{"formula": "cuspidine (Ca4Si2O7F2)", "case": "Cl substituting for O, 4e site (0.3, 0.54, 0.84)", "xc": "r²SCAN with HSE06 band edges", "emission FWHM at room temperature for hole capture in charge state -1 [eV]": 0.82}